Calculated properties

At the r2SCAN meta-GGA level, Lu5Pt3 (P63/mcm, hexagonal) shows an unscreened Drude plasma energy of 2.83 eV, a smallest principal value of unscreened ħω_p of 2.46 eV, a lowest plasmon frequency of 13.54 eV, a −ε′/ε″ (633 nm) of 0.27, an opaque-surface solar absorptance α_sol of 41 % and a luminous transmittance of a 10 nm thick film of 27 %. At the r2SCAN meta-GGA level, CaNi4AsP2 (P4/mmm) shows an unscreened Drude plasma energy of 4.57 eV, a smallest principal value of unscreened ħω_p of 3.82 eV, a lowest plasmon frequency of 19.23 eV, a −ε′/ε″ (633 nm) of 0.01, an opaque-surface solar absorptance α_sol of 45 % and a luminous transmittance of a 10 nm thick film of 39 %.